Calculated properties

Crystal & Space group & Theory & Result \\
\hline
La-Pt-Au-Sn compound La$_{2}$Pt$_{4}$AuSn$_{3}$ & P-4m2, no. 115 & r2SCAN meta-GGA & ρλ along the worst axis 46.2 ×10⁻¹⁶ Ω m² \\
Ag-Au-In compound Ag$_{4}$Au$_{5}$In & P4/mmm, no. 123 & r2SCAN meta-GGA & ρλ along the worst axis 10.6 ×10⁻¹⁶ Ω m² \\
La4InN & Cmcm & r2SCAN meta-GGA & ρλ along the worst axis 50.1 ×10⁻¹⁶ Ω m² \\
BeZrTe (beryllium zirconium telluride) & Cmmm, no. 65 & r2SCAN+rVV10 & ρλ along the worst axis 207 ×10⁻¹⁶ Ω m² \\
YMnGe$_{3}$ (yttrium manganese germanide) & P6$_{3}$/mmc, no. 194 & r2SCAN meta-GGA & ρλ along the worst axis 25.5 ×10⁻¹⁶ Ω m²; transport spin polarisation 28 % \\
SrMg$_{2}$Rh$_{2}$B (strontium magnesium rhodium boride) & P4/mmm, no. 123 & r2SCAN meta-GGA & ρλ along the worst axis 18.9 ×10⁻¹⁶ Ω m² \\
Ca2MgZnBi4 & I-4m2 & r2SCAN+rVV10 & ρλ along the worst axis 191 ×10⁻¹⁶ Ω m² \\
La6Au2NS & P21/c & r2SCAN+rVV10 & ρλ along the worst axis 42.0 ×10⁻¹⁶ Ω m²; transport spin polarisation 4 % \\
SrNiGa & C2/m & r2SCAN meta-GGA & ρλ along the worst axis 29.9 ×10⁻¹⁶ Ω m² \\
Ta$_{2}$Fe$_{3}$Ge (tantalum iron germanide) & P6$_{3}$/mmc, no. 194 & r2SCAN meta-GGA & ρλ along the worst axis 22.9 ×10⁻¹⁶ Ω m² \\
Ta-Mo-Co compound Ta$_{3}$MoCo$_{2}$ & Fmm2, no. 42 & r2SCAN meta-GGA & ρλ along the worst axis 15.7 ×10⁻¹⁶ Ω m² \\
GaGeSb & R-3m, no. 166 & r2SCAN+rVV10 & ρλ along the worst axis 507 ×10⁻¹⁶ Ω m² \\
BiMnSe$_{3}$ (bismuth manganese selenide) & P2$_{1}$/m, no. 11 & r2SCAN+rVV10 & ρλ along the worst axis 61.2 ×10⁻¹⁶ Ω m²; transport spin polarisation 100 % \\
YScMo$_{2}$C$_{3}$ (yttrium scandium molybdenum carbide) & Cm, no. 8 & r2SCAN meta-GGA & ρλ along the worst axis 51.1 ×10⁻¹⁶ Ω m² \\
Ba-La-Au compound Ba$_{2}$LaAu & P4mm, no. 99 & r2SCAN meta-GGA & ρλ along the worst axis 80.0 ×10⁻¹⁶ Ω m²; transport spin polarisation -19 % \\
La4Pd3Au & Pmm2 & r2SCAN meta-GGA & ρλ along the worst axis 21.6 ×10⁻¹⁶ Ω m² \\
CeMnSi$_{2}$ (cerium manganese silicide) & Cmcm, no. 63 & r2SCAN meta-GGA & ρλ along the worst axis 41.8 ×10⁻¹⁶ Ω m² \\
Ca-Y-Au-Ga compound CaYAu$_{5}$Ga$_{2}$ & P4/mmm, no. 123 & r2SCAN meta-GGA & ρλ along the worst axis 15.1 ×10⁻¹⁶ Ω m² \\
FrMn$_{5}$Se$_{8}$ (francium manganese selenide) & C2/m, no. 12 & r2SCAN meta-GGA & ρλ along the worst axis 61.5 ×10⁻¹⁶ Ω m²; transport spin polarisation 100 % \\
Zr$_{4}$C$_{2}$Te & R-3m, no. 166 & r2SCAN meta-GGA & ρλ along the worst axis 83.3 ×10⁻¹⁶ Ω m²; transport spin polarisation 27 % \\
Sc-V-Co compound ScVCo & Imma, no. 74 & r2SCAN meta-GGA & ρλ along the worst axis 16.9 ×10⁻¹⁶ Ω m²; transport spin polarisation 12 % \\
Y$_{2}$CSb & R-3m, no. 166 & r2SCAN meta-GGA & ρλ along the worst axis 262 ×10⁻¹⁶ Ω m² \\
Y-Sn compound Y$_{5}$Sn$_{3}$ & P6$_{3}$/mcm, no. 193 & r2SCAN meta-GGA & ρλ along the worst axis 57.6 ×10⁻¹⁶ Ω m²; transport spin polarisation 37 % \\
Mg-Rh-Ag compound Mg$_{3}$Rh$_{2}$Ag & P4/mmm, no. 123 & r2SCAN meta-GGA & ρλ along the worst axis 15.5 ×10⁻¹⁶ Ω m² \\